Simulation summary

Calculations on HfCd4GeO8 (space group C2/m) with r2SCAN yield a mean first-shell distance at the Cd site of 2.264 Å.